{"formula": "monoclinic silicon monoarsenide", "sg": "C2/m", "case": "electron transport", "xc": "r2SCAN + SOC", "remark": "The undoped crystal's own electrons and holes change the coefficient by 10 μV/K or more up to 10¹⁸ per cm³ at 900 K, and the second set's often at heavier doping and lower temperature too. Those values hang on the gap, and on giving electrons and holes the same relaxation time. r2SCAN usually makes a gap too narrow. HSE06 gives these bands a gap of 1.52 eV", "thermoelectric power at room temperature and a carrier density of 1e+18 cm⁻³ [μV K⁻¹]": -477, "thermoelectric power at room temperature and a carrier density of 1e+19 cm⁻³ [μV K⁻¹]": -284, "thermoelectric power at room temperature and a carrier density of 1e+20 cm⁻³ [μV K⁻¹]": -136, "thermoelectric power at room temperature and a carrier density of 1e+21 cm⁻³ [μV K⁻¹]": -64}
{"formula": "YMg₂Ag", "sg": "Cmcm", "xc": "r²SCAN", "modulus of rigidity [GPa]": 18.4, "Young's modulus E [GPa]": 49.6, "Poisson's ratio": 0.35, "density [g/cm³]": 4.37, "bulk modulus [GPa]": 54.6, "elastic anisotropy index Aᵁ": 6.6}
{"formula": "TiAl₂Cl₈", "sg": "C2/c", "case": "niobium atom occupying a titanium lattice site (NbTi), 1 in 4", "xc": "rVV10", "net spin magnetisation per cell [Bohr magnetons]": 9, "maximum spin magnetic moment on a single atom [Bohr magnetons]": 2.057}
{"formula": "AsOF", "sg": "Cc", "case": "+1% biaxial strain in the (100) plane", "xc": "HSE06+BSE", "electron–hole binding energy of the lowest direct excitonic state [eV]": 1.265, "EX (lowest bright state) [eV]": 4.391, "BSE refractive index at 589 nm": 1.891}